DFT results

1. chalcopyrite ZnGeP2 (I-42d): PBE0 calculated direct band gap 2.71 eV [experimental value: smallest direct gap = 2.37 eV (chalcopyrite, 298 K)]
2. Al₃BO₆ (P-1, No. 2): HSE calculated direct band gap 7.76 eV
3. Cu2Ge3Te4 (C2/m): HSE calculated direct band gap 0.90 eV, calculated SOC-corrected band gap 0.65 eV, calculated min. direct gap (incl. SOC) 0.89 eV
4. SrCa₂S₃ (P-3m1, No. 164): HSE calculated direct band gap 4.16 eV, calculated SOC-corrected band gap 3.36 eV
5. TbWO4Br (P-1): HSE (remark: 4f levels left out) calculated direct band gap 3.96 eV, calculated SOC-corrected band gap 3.61 eV, calculated min. direct gap (incl. SOC) 3.88 eV
6. LaAlZrO₅ (C2, No. 5): r²SCAN calculated direct band gap 3.95 eV
7. Cs₃NdO₃ (C2/m, No. 12): HSE (remark: 4f levels left out) calculated direct band gap 3.43 eV
8. CsLiAs (C2/m, No. 12): HSE calculated direct band gap 1.79 eV, calculated SOC-corrected band gap 1.25 eV
9. antimony telluride (Sb₂Te₃) (C2/m, No. 12): GW (G0W0 from r²SCAN) calculated direct band gap 0.62 eV, Z(VBM) 0.74, QP weight at the CBM 0.76, calculated SOC-corrected band gap 0.43 eV, calculated min. direct gap (incl. SOC) 0.50 eV [experimental value: Sb2Te3 (rhombohedral, R-3m): band gap = 0.3 eV]
10. Ca₂GeSe₃ (Immm, No. 71): HSE calculated direct band gap 1.99 eV, calculated SOC-corrected band gap 1.89 eV
11. Co₂MnO₃ (Cmc2₁, No. 36): r²SCAN+U calculated direct band gap 1.17 eV
12. Ag₃TaTe₄ (I-42m, No. 121): HSE calculated direct band gap 1.39 eV